DFT results

Compound & Space group & Theory & Resistivity at 300 K [μΩ cm] & observed \\
\hline
InNb2 & I4/mmm & r2SCAN & 29.9 & - \\
GaTi2Ge3 & Amm2 & r2SCAN & 22.1 & - \\
half-Heusler BiNiZr & - & r2SCAN & 52.0 & - \\
C40 TaSi2 & P6422 & PBEsol with spin–orbit coupling & 33.0 & resistivity = 38 μΩ cm (CrSi2 type) \\